First-principles data

trigonal Co2BiKO6 (space group P312, trigonal) / r2SCAN, with faces that PET-OMat relaxed and DFT didn't / formation energy of a 5 nm nanoparticle (slabs relaxed with an MLIP only) -1.252 eV atom⁻¹